DFT results

We ran r2SCAN+rVV10 on InTe (space group C2/m, No. 12) and found that its unit cell volume (8 atoms) is 293.5 Å³. When bcc Pt is calculated with HSE03, the unit cell volume is 30.62 Å³, the number of atoms in the cell is 2 and the volume per atom is 15.31 Å³. When layered LiCoO2 (space group R-3m) is calculated with PET-OMat-S (machine-learned potential), the unit cell volume (hexagonal axes) is 97.61 Å³, the number of formula units Z is 3 and the volume per atom is 8.134 Å³. When Cr4N (space group Pm-3m, No. 221) is calculated with r2SCAN, the unit cell volume is 52.96 Å³, the number of atoms in the cell is 5 and the volume per atom is 10.59 Å³. When LaCoPO (space group P4/nmm, No. 129) is calculated with r2SCAN, the unit cell volume (8 atoms) is 130.8 Å³. When Ru3Ga (space group I4/mmm, No. 139) is calculated with MACE-MPA-0 (machine-learned potential), the unit cell volume (8 atoms) is 111.9 Å³. When Ba (space group Im-3m) is calculated with HSE06+D3, the unit cell volume is 121.2 Å³ and the number of atoms in the cell is 2. When Zr4SeS (space group C2/m, No. 12) is calculated with r2SCAN, the unit cell volume is 508.8 Å³, the number of atoms in the cell is 24 and the volume per atom is 21.20 Å³. When InAl4P4Sb (space group Imm2, No. 44) is calculated with r2SCAN, the unit cell volume is 460.0 Å³, the number of formula units Z is 2 and the volume per atom is 23.00 Å³. When NbV5 (space group P-3m1, No. 164) is calculated with r2SCAN, the unit cell volume (6 atoms) is 87.72 Å³. We ran HSE06 on Ruddlesden-Popper Sr2TiO4 (space group I4/mmm, No. 139) and found that its unit cell volume is 189.0 Å³ and its number of atoms in the cell is 14. We ran r2SCAN on In4NSb3 (space group Pmm2) and found that its unit cell volume (Z = 1) is 232.6 Å³. When Au2AgZn (space group P4/mmm, No. 123) is calculated with PET-OMAD-S (machine-learned potential), the unit cell volume (4 atoms) is 64.07 Å³. We ran r2SCAN on Mo2Co3Ir3 (space group Pm, No. 6) and found that its unit cell volume is 105.4 Å³ and its number of atoms in the cell is 8. We ran PET-MAD-S 1.6 (machine-learned potential) on GaIn5N6 (space group P3m1, No. 156) and found that its unit cell volume (12 atoms) is 178.3 Å³ and its volume per atom is 14.86 Å³. When In3BN2P2 (space group Pm) is calculated with PBEsol, the unit cell volume (8 atoms) is 133.1 Å³.